First-principles data

Compound	Symmetry	experiment	Theory	Result
tetragonal MgHg$_2$CdS$_4$	#121	-	r2SCAN meta-GGA	thermal expansion contribution to the band gap temperature coefficient at 300 K -0.03 meV/K; thermal-expansion term of the zero-point band-gap renormalisation -12 meV; band gap shift at 300 K due to zero-point and thermal lattice expansion -16 meV
orthorhombic BaAuSeF	#67	-	r2SCAN meta-GGA	temperature coefficient of the band gap at 300 K -0.22 meV/K; band gap ZPR -104 meV; vibrational correction to the energy gap at 300 K including zero-point motion -145 meV; thermal shift of the energy gap on going from 0 to 300 K -41 meV; average high-frequency dielectric constant ε$_∞$ 5.30
MgCd7Te8	F-43m	-	r2SCAN meta-GGA	fixed-lattice el-ph contribution to dE_g/dT at 300 K -0.33 meV/K; electron-phonon zero-point renormalization of the band gap (fixed lattice) -44 meV; explicit electron-phonon contribution to the E$_g$ shift at 300 K (zero-point plus thermal) -124 meV
orthorhombic SrZn$_2$O$_3$	#71	-	r2SCAN meta-GGA	fixed-lattice el-ph contribution to dE_g/dT at 300 K -0.43 meV/K; electron-phonon zero-point renormalization of the band gap (fixed lattice) -331 meV; explicit electron-phonon contribution to the E$_g$ shift at 300 K (zero-point plus thermal) -392 meV
rock-salt MgSe	Fm-3m	electronic permittivity 5.95 (rock-salt)	r2SCAN meta-GGA	temperature coefficient of the band gap at 300 K -0.46 meV/K; band gap ZPR -149 meV; vibrational correction to the energy gap at 300 K including zero-point motion -231 meV; thermal shift of the energy gap on going from 0 to 300 K -82 meV; average high-frequency dielectric constant ε$_∞$ 5.80
tetragonal Hf$_3$ZrO$_8$	#121	-	r2SCAN meta-GGA	temperature coefficient of the band gap at 300 K -0.58 meV/K; band gap ZPR -455 meV; vibrational correction to the energy gap at 300 K including zero-point motion -546 meV; thermal shift of the energy gap on going from 0 to 300 K -91 meV; average high-frequency dielectric constant ε$_∞$ 4.80
β-Ge3N4	P63/m	-	r2SCAN meta-GGA	thermal expansion contribution to the band gap temperature coefficient at 300 K -0.06 meV/K; thermal-expansion term of the zero-point band-gap renormalisation -78 meV; band gap shift at 300 K due to zero-point and thermal lattice expansion -84 meV
cubic RhSbSe	#198	-	r2SCAN meta-GGA	temperature coefficient of the band gap at 300 K -0.35 meV/K; band gap ZPR -53 meV; vibrational correction to the energy gap at 300 K including zero-point motion -127 meV; thermal shift of the energy gap on going from 0 to 300 K -74 meV; average high-frequency dielectric constant ε$_∞$ 19.70